First-principles data

compound & space group & system & theory & remark & ε⊥ (normal to the (001) plane) [%] \\
\hline
Ag3As11 & Cm & -1% equibiaxial strain in (001) & HSE06 hybrid DFT & doubtful: a label or description may not fit the structure that was computed & 0.705 \\